{"formula": "IrSi2", "sg": "Fm-3m, cubic", "xc": "PET-OMat-S (machine-learned potential)", "volume of the conventional unit cell [Å³]": 187.7, "number of atoms in the cell": 12, "volume per atom [Å³]": 15.64}
{"formula": "Br2Mg", "sg": "P-3m1, trigonal", "xc": "vdW-DF-cx", "cell volume (Z = 1) [Å³]": 80.64}
{"formula": "OPb", "sg": "Imm2, orthorhombic", "xc": "r2SCAN+rVV10", "unit cell volume (12 atoms) [Å³]": 229.8, "volume per atom [Å³]": 19.15}
{"formula": "Ba2MnNbO6", "sg": "I4/mmm, tetragonal", "xc": "PBE", "conventional cell volume [Å³]": 275.0, "number of formula units Z": 2}
{"formula": "AlCoSi", "sg": "P4/nmm, tetragonal", "xc": "SOGGA11", "unit cell volume [Å³]": 82.90, "number of formula units Z": 2}
{"formula": "Hf2PtTa3", "sg": "R-3m, rhombohedral", "xc": "mBEEF", "cell volume V (hexagonal axes, Z = 3) [Å³]": 330.9}
{"formula": "CsBa2Au2Bi", "sg": "P-3m1", "xc": "r2SCAN+rVV10", "conventional cell volume (6 atoms) [Å³]": 210.4}
{"formula": "C2FKO4Sn", "sg": "P21/c, monoclinic", "xc": "r2SCAN+rVV10", "cell volume (36 atoms) [Å³]": 515.2, "volume per atom [Å³]": 14.31}
{"formula": "AlMo6Nb", "sg": "P4/mmm, tetragonal", "xc": "r²SCAN", "unit cell volume (Z = 1) [Å³]": 126.5}
{"formula": "Ba2ScNbO6", "sg": "Pmm2", "xc": "SevenNet-0 (machine-learned potential)", "unit cell volume [Å³]": 146.8, "number of formula units Z": 1}
{"formula": "DyNiSb2", "sg": "P4/nmm", "xc": "r²SCAN", "unit cell volume [Å³]": 176.4, "number of atoms in the cell": 8, "volume per atom [Å³]": 22.05}
{"formula": "AgCo2Cu2", "sg": "R3m, rhombohedral", "xc": "EAM (force field)", "volume of the conventional unit cell (hexagonal axes) [Å³]": 192.9, "number of atoms in the cell": 15, "volume per atom [Å³]": 12.86}